1. Ba4Ta2WO12 in R3m: DFT (r2SCAN) vibrational entropy at 50 K 44 J/(mol K), vibrational entropy at 100 K 141 J/(mol K), vibrational entropy at 200 K 321 J/(mol K), vibrational entropy at 298 K 462 J/(mol K), vibrational entropy at 600 K 752 J/(mol K), vibrational entropy at 1000 K 984 J/(mol K)